Computed values

PBEsol gives BaNiBiO₆ (space group P312) a volume of the unit cell (9 atoms) of 136.3 Å³.

GFN1-xTB (tight binding) predicts that Al3InP4 (space group Amm2) has a cell volume V of 363.5 Å³ and a number of atoms in the cell of 16.

PET-MAD-S 1.6+D3(BJ) (machine-learned potential) gives GeSi2N4 (space group Imma) a conventional cell volume (28 atoms) of 243.0 Å³.

r2SCAN predicts that FeGaAl (space group P42/mmc) (remark: not the ground state) has a unit cell volume (6 atoms) of 92.01 Å³.

vdW-DF2 predicts that CoAsO4 (space group C2/m) has a unit cell volume of 138.1 Å³ and a number of formula units Z of 2.

r2SCAN+rVV10 gives Ta₂NiO₄Se₂ (space group Cmmm) a cell volume V (18 atoms) of 277.4 Å³.

r2SCAN predicts that Sr2Cu3As4 (space group P-4m2) has a unit cell volume (Z = 1) of 181.5 Å³ and a volume per atom of 20.17 Å³.

r2SCAN+rVV10 gives CrVO₃ (space group P1) a unit cell volume of 194.6 Å³ and a number of atoms in the cell of 20.

r2SCAN gives Cs₂BaSrBi₂ (space group P4̄m2) a cell volume (6 atoms) of 319.4 Å³ and a volume per atom of 53.23 Å³.

r2SCAN+rVV10 predicts that C₁₆H₁₁ClN₂O₄ (space group P1̄) has a unit cell volume of 670.5 Å³, a number of atoms in the cell of 68 and a volume per atom of 9.860 Å³.

MACE-MPA-0+D3(BJ) (machine-learned potential) predicts that Y₄O₄I₃Br (space group Cm) has a cell volume V of 551.9 Å³ and a number of formula units Z of 2.

PET-OMAD-S (machine-learned potential) gives V₂S₅ (vanadium pentasulfide) (space group I4/mmm) a unit cell volume of 394.8 Å³ and a number of formula units Z of 2.

PBE+U gives EuCoNiBi₂ (space group P4/nmm) a unit-cell volume of 225.4 Å³ and a number of atoms in the cell of 10.

PBE predicts that Pb2Pd3Ge (space group R-3m) has a conventional cell volume (hexagonal axes) of 354.0 Å³ and a number of atoms in the cell of 18.

PET-OMat-S (machine-learned potential) gives Co₃Ni₂Si₁₀ (space group R3̄m) a unit cell volume (hexagonal axes, 45 atoms) of 582.2 Å³.

r2SCAN gives Na2In2SiS6 (space group Cc) a cell volume (44 atoms) of 1114 Å³ and a volume per atom of 25.32 Å³.

r2SCAN gives Sc₃RhGaAl₂Ge₂ (space group Amm2) a volume of the conventional unit cell of 311.0 Å³ and a number of atoms in the cell of 18.

PBEsol predicts that Cu₅NiSb₂ (space group I4/mmm) has a unit cell volume (Z = 2) of 221.4 Å³.

r2SCAN gives AsH₃ (arsine) (space group R3m) a volume of the conventional unit cell (hexagonal axes, 12 atoms) of 229.0 Å³.

r2SCAN+SOC predicts that HfV₂C₂ (space group Immm) has a cell volume V of 120.2 Å³ and a number of atoms in the cell of 10.

r2SCAN+U predicts that Li₈Mn₃Cr(PO₄)₆ (space group P1) has a volume of the unit cell (42 atoms) of 472.1 Å³.

r2SCAN+rVV10 gives CdZn₂BAs₄ (space group I4̄2m) a unit cell volume of 328.3 Å³ and a number of formula units Z of 2.

r2SCAN predicts that LaThPbSb (space group P4/nmm) has a unit cell volume of 276.6 Å³ and a number of atoms in the cell of 8.

r2SCAN gives ScY2N3 (space group Immm) a conventional cell volume of 163.6 Å³, a number of atoms in the cell of 12 and a volume per atom of 13.63 Å³.